Simulation summary

## B₆TiW₄ (space group Cmmm)
r²SCAN results
volume of the unit cell (22 atoms): 216.3 Å³

## Ge₂HfTa₂ (space group P4/mbm)
r²SCAN results
volume of the unit cell: 170.8 Å³
number of atoms in the cell: 10
volume per atom: 17.08 Å³